Simulation summary

crystal, space group, case, theory, "energy gap Eg of the band structure used, at the HSE06+SOC level [eV]"
MgSb₂I₂, P-3m1, "temperature: 600, bands: hse06, carriers: holes, doping: 19", r²SCAN's bands fitted to HSE06's (with spin-orbit coupling), 1.51
MgZnAsI, P-3m1, "temperature: 900, bands: hse06, carriers: holes, doping: 19", r²SCAN's bands fitted to HSE06's (with spin-orbit coupling), 1.45
ScSbTe₃, C2/c, "temperature: 600, bands: hse06, carriers: holes, doping: 19", r²SCAN's bands fitted to HSE06's (with spin-orbit coupling), 0.84
BaMgHgSb₂, Pnma, "temperature: 600, bands: hse06, carriers: electrons, doping: 19", r²SCAN's bands fitted to HSE06's (with spin-orbit coupling), 0.39